DFT results

thortveitite-type Cd2As2O7 / PBE0, of the electrons alone, at long wavelengths / birefringence 0.036 / refractive index 1.781
BaAgS2O8 [C2/m] / HSE06, on the structure from r2SCAN, of the electrons alone, at long wavelengths / birefringence 0.358 / refractive index 1.764
Sr2SiS4 [P2_1/m] / r2SCANh, of the electrons alone, at long wavelengths / birefringence 0.010 / refractive index 2.059
AlZn2O2N [Cmc2_1] / r2SCANh, of the electrons alone, at long wavelengths / birefringence 0.016 / refractive index 1.978